First-principles data

Formula  Theory  Remark  Glass-limit thermal conductivity at 300 K from Cahill's formula [W/(m·K)]  Cahill-Pohl minimum thermal conductivity at high temperature [W/(m·K)]  vL [km/s]  vT [km/s]
Ga–Te–Se glass (13 at.% Ga, 69 at.% Te and 18 at.% Se)  r2SCAN+rVV10  a learned potential made the glass; its conductivities tend to be high  0.25  0.25  2.28  1.24
TaHfZrOx glass (Ta:Hf:Zr = 72:15:13)  r2SCAN+rVV10  a learned potential made the glass  0.83  0.90  4.37  2.39
Ge–As–Se glass (35 at.% Ge, 33 at.% As and 32 at.% Se)  r2SCAN+rVV10  a learned potential made the glass; its conductivities tend to be high  0.38  0.39  2.95  1.63
In–Se glass (17 at.% In and 83 at.% Se)  r2SCAN+rVV10  a learned potential made the glass; its conductivities tend to be high  0.28  0.28  2.32  1.26
amorphous Al56Si23Ca21 oxide  r2SCAN+rVV10  a learned potential made the glass  1.2  1.4  6.54  3.63
amorphous Si74Mg20P6 oxide  r2SCAN+rVV10  a learned potential made the glass; the cells have voids  1.0  1.2  5.80  3.47
amorphous Mg39Al37Hf24 oxide  r2SCAN+rVV10  a learned potential made the glass  1.2  1.4  6.10  3.28
amorphous Al73Zr10Si9Li8 oxide  r2SCAN+rVV10  a learned potential made the glass  1.3  1.7  7.40  4.06